Cd4STe3 (I-42m) by DFT (r2SCAN) => cell volume 520.2 Å³, number of formula units Z 2
Nb2Cu (I4/mcm) by SevenNet-l3i5 (machine-learned potential) => cell volume 195.2 Å³, number of formula units Z 4, volume per atom 16.27 Å³
MgLa3O (Pm-3m) by vdW-DF3-opt2 => volume of the unit cell 131.7 Å³, number of formula units Z 1
Ag6BiPSe8 (F-43m) by N12 => cell volume V 1703 Å³, number of formula units Z 4, volume per atom 26.60 Å³
MgHg2S3 (P3m1) by SevenNet-l3i5 (machine-learned potential) => cell volume 154.6 Å³, number of formula units Z 1, volume per atom 25.76 Å³
Fe7Co2 (P-3m1) by EAM (force field) => volume of the conventional unit cell (Z = 1) 104.1 Å³
La2Se2HF (P-6m2) by DFT (r2SCAN) => cell volume V 123.4 Å³, number of formula units Z 1
Tl2HgSnTe4 (I-42m) by DFT (PBE) => unit cell volume 552.0 Å³, number of formula units Z 2